1. orthorhombic Sr5PtIn2 [Pbam, No. 55]: r²SCAN energy above hull 56 meV/atom, cohesive energy 2.96 eV/atom, states at Fermi level 0.51 per eV per atom, unenhanced Sommerfeld coefficient 9.60 mJ/(mol K²), density 4.75 g/cm³, formation energy with spin-orbit coupling -0.513 eV/atom
2. monoclinic Ag2Au2Bi [C2/m, No. 12]: r²SCAN energy above hull 105 meV/atom, cohesive energy 2.93 eV/atom, states at Fermi level 0.25 per eV per atom, unenhanced Sommerfeld coefficient 2.90 mJ/(mol K²), density 13.71 g/cm³, formation energy with spin-orbit coupling 0.075 eV/atom
3. trigonal LaScNi2Al2 [P-3m1, No. 164]: PBEsol+DMFT electronic heat capacity coefficient γ 16.836 mJ/(mol K²)
4. tetragonal Th5SbTe4 [P4/mmm, No. 123], element: Te: PBEsol, harmonic ratio of the lowest phonon gap's upper edge to its lower (1 if there is no gap) by PBEsol 1, zero-point energy by PBEsol 19.3 meV per atom, vibrational entropy at 298 K by PBEsol 434 J/(mol K), mean frequency of Te's vibrations by PBEsol 112 cm⁻¹, mean force constant of Te by PBEsol 97 N/m, root-mean-square displacement of Te along one axis at 0 K by PBEsol 0.0354 Å
5. Ni3Rh2 [Immm]: r²SCAN energy above hull 18 meV/atom, cohesive energy 4.95 eV/atom, states at Fermi level 0.95 per eV per atom, unenhanced Sommerfeld coefficient 11.25 mJ/(mol K²), density 10.49 g/cm³
6. monoclinic Mo2Co3Pt4 [C2/m, No. 12]: PBEsol+DMFT electronic heat capacity coefficient γ 47.781 mJ/(mol K²)
7. monoclinic Cu3Zn2O5 [C2, No. 5]: PET-OMat, harmonic, on a structure that the potential relaxed and DFT didn't ratio of the lowest phonon gap's upper edge to its lower (1 if there is no gap) by a learned potential 1, zero-point energy by a learned potential 54.9 meV per atom, vibrational entropy at 298 K by a learned potential 232 J/(mol K)
8. hexagonal RbV3F9 [P6/mmm, No. 191]: r2SCAN+U energy above hull 0.0 meV/atom, states at Fermi level 0.28 per eV per atom, unenhanced Sommerfeld coefficient 8.6 mJ/(mol K²), density 3.57 g/cm³
9. tetragonal La2HfIn9 [P4/mmm, No. 123]: r²SCAN energy above hull 32 meV/atom, cohesive energy 3.43 eV/atom, states at Fermi level 0.40 per eV per atom, unenhanced Sommerfeld coefficient 11.4 mJ/(mol K²), density 8.12 g/cm³, formation energy with spin-orbit coupling -0.445 eV/atom
10. rhombohedral Co3PtCu [R3m, No. 160], at 10 GPa: PBEsol+DMFT electronic heat capacity coefficient γ 76.00 mJ/(mol K²)
11. orthorhombic La8Ga2Al [Immm, No. 71]: r²SCAN energy above hull 76 meV/atom, cohesive energy 3.99 eV/atom, states at Fermi level 1.06 per eV per atom, unenhanced Sommerfeld coefficient 27.5 mJ/(mol K²), density 6.28 g/cm³
12. orthorhombic PrAuAl [Pnma, No. 62]: r²SCAN (remark: 4f levels left out) energy above hull 0.0 meV/atom, states at Fermi level 0.75 per eV per atom, unenhanced Sommerfeld coefficient 5.31 mJ/(mol K²), density 8.94 g/cm³, formation energy with spin-orbit coupling -0.801 eV/atom
13. tetragonal Ba2HfO4 [I4/mmm, No. 139]: a learned potential, harmonic, at constant volume, without any electrons' part, on a structure that the potential relaxed and DFT didn't harmonic heat capacity at 298 K by a learned potential 149.1 J/(mol K)
14. VS2 [P63mc]: PBEsol+DMFT electronic heat capacity coefficient γ 7.980 mJ/(mol K²)
15. tetragonal PaUAs4 [P4mm, No. 99]: r²SCAN energy above hull 0.0 meV/atom, cohesive energy 4.86 eV/atom, states at Fermi level 0.46 per eV per atom, unenhanced Sommerfeld coefficient 6.54 mJ/(mol K²), density 9.68 g/cm³, formation energy with spin-orbit coupling -0.997 eV/atom
16. V [Im-3m], started as bcc: PBEsol+DMFT electronic heat capacity coefficient γ 5.602 mJ/(mol K²) [experimental value: Sommerfeld coefficient 9.26 mJ/(mol K²) (low-temperature calorimetry)]